DFT results

Within r2SCAN+U, FeNb3(PO4)6 in R3 is found to have an effective valence band density of states (300 K) of 1.1e+21 per cm³, an E(VB) − E(VB−1) in the spin channel of the valence-band maximum of 0.00 eV and an energy separation between the spin-up and spin-down valence-band maxima of 0.01 eV. K3AmSi2O7 in Cmcm was studied in r²SCAN, where its effective valence band density of states (300 K) equals 8.6e+20 per cm³, its E(VB) − E(VB−1) in the spin channel of the valence-band maximum equals 0.00 eV and its energy separation between the spin-up and spin-down valence-band maxima equals 2.29 eV. Within r2SCAN+rVV10, triclinic C₁₀H₈CuN₂O₆V₂ in No. 2 is found to have an effective valence band density of states (300 K) of 1.2e+21 per cm³, an E(VB) − E(VB−1) in the spin channel of the valence-band maximum of 0.44 eV and an energy separation between the spin-up and spin-down valence-band maxima of 0.16 eV. CrAsSe3 in Pnma was studied in r2SCAN+rVV10, where its effective valence band density of states (300 K) equals 2e+19 per cm³, its E(VB) − E(VB−1) in the spin channel of the valence-band maximum equals 0.01 eV and its energy separation between the spin-up and spin-down valence-band maxima equals 0.25 eV. Within r²SCAN, triclinic BrGdMoO₄ in No. 2 is found to have an effective valence band density of states (300 K) of 2.1e+20 per cm³, an E(VB) − E(VB−1) in the spin channel of the valence-band maximum of 0.62 eV and an energy separation between the spin-up and spin-down valence-band maxima of 0.03 eV. Within r2SCAN+U+rVV10, monoclinic tungsten(V) fluoride in No. 15 is found to have an effective valence band density of states (300 K) of 5.7e+20 per cm³ and an E(VB) − E(VB−1) in the spin channel of the valence-band maximum of 0.00 eV. Within r²SCAN, cubic NbO₆Ra₂Yb in No. 225 is found to have an effective valence band density of states (300 K) of 1.3e+20 per cm³, an E(VB) − E(VB−1) in the spin channel of the valence-band maximum of 0.00 eV and an energy separation between the spin-up and spin-down valence-band maxima of 0.33 eV. NaCrSnF6 in P-31c was studied in r2SCAN+U, where its effective valence band density of states (300 K) equals 5.6e+19 per cm³, its E(VB) − E(VB−1) in the spin channel of the valence-band maximum equals 0.36 eV and its energy separation between the spin-up and spin-down valence-band maxima equals 0.36 eV. triclinic C₁₂H₂₄MnN₆O₈ in No. 2 was studied in r2SCAN+rVV10, where its effective valence band density of states (300 K) equals 2.3e+20 per cm³, its E(VB) − E(VB−1) in the spin channel of the valence-band maximum equals 0.26 eV and its energy separation between the spin-up and spin-down valence-band maxima equals 1.43 eV. Within r2SCAN+U, hexagonal potassium hexafluoromanganate is found to have an effective valence band density of states (300 K) of 2.5e+21 per cm³, an E(VB) − E(VB−1) in the spin channel of the valence-band maximum of 0.00 eV and an energy separation between the spin-up and spin-down valence-band maxima of 0.22 eV. monoclinic AuCuF₆ in No. 14 was studied in r²SCAN, where its effective valence band density of states (300 K) equals 3.6e+19 per cm³, its E(VB) − E(VB−1) in the spin channel of the valence-band maximum equals 0.00 eV and its energy separation between the spin-up and spin-down valence-band maxima equals 1.17 eV. Within r2SCAN+U+rVV10, orthorhombic Cl₅KV in No. 44 is found to have an effective valence band density of states (300 K) of 5.6e+20 per cm³, an E(VB) − E(VB−1) in the spin channel of the valence-band maximum of 0.31 eV and an energy separation between the spin-up and spin-down valence-band maxima of 0.39 eV.